Calculated properties

Formula	Space group	Theory	Formation energy [eV per atom]
ZrIr6Zn5	Cmmm	r2SCAN meta-GGA	-0.38
lanthanum vanadium nitride La2VN3	Immm	r2SCAN meta-GGA	-1.45